First-principles data

Calculations on In2Bi2S5 (P-3m1, No. 164) (with the lattice vectors of In2Bi2Se5) with r²SCAN+D3(BJ) yield an average distance from each atom to its closest neighbor of 2.798 Å and an average distance from the S site to the atoms in its nearest-neighbour shell of 2.871 Å.
Calculations on an orthorhombic cobalt monophosphide(0 1 1) slab (top layer P, then Co) with r2SCAN meta-GGA yield a local moment on the cobalt atoms nearest the surface of 0.02 Bohr magnetons.
Calculations on Si vacancy in Ge7Si9 (Pm) (site 1a at 0.13 0 0.12, in the growth that favours it most) with r²SCAN with HSE06 band edges yield a formation energy at the VBM for charge state 0 of 3.48 eV, a formation energy at the VBM for charge state -1 of 3.53 eV, a formation energy at the VBM for charge state -2 of 4.32 eV, a formation energy at the VBM for charge state -3 of 5.38 eV and a formation energy at the VBM for charge state -4 of 6.96 eV.
Calculations on O-site F in AlWO4 (C2/m, No. 12) (Wyckoff site 8j, x = 0.15, y = 0.25, z = 0.3, optimal growth conditions for forming the defect) with r²SCAN with HSE06 band edges (remark: further charges may be stable) yield a formation energy at the VBM for charge state +1 of -1.22 eV and a formation energy at the VBM for charge state 0 of 0.37 eV.
With r2SCAN meta-GGA, we obtain for W2CoB2 (Immm, No. 71) (remark: without LO-TO splitting) a top zone-centre optical mode of 652 1/cm.
With r²SCAN+rVV10 with HSE06 band edges, we obtain for the Pmmn Cu3Sn(100)/Cmc21 Mg2PN3(100) contact (remark: this method failed a lab check: a barrier's change between two metals on one substrate) an electron injection barrier of 3.05 eV and a hole injection barrier of 2.10 eV.
With r2SCAN meta-GGA, we obtain for rubidium tetraperoxomolybdate(VI) (P21/c, No. 14) an energy spacing of the two uppermost valence bands of 0.00 eV.
With PET-OMat-S (machine-learned potential), we obtain for SrVMnP2 (I-4m2) a V/N of 18.4 Å³/atom.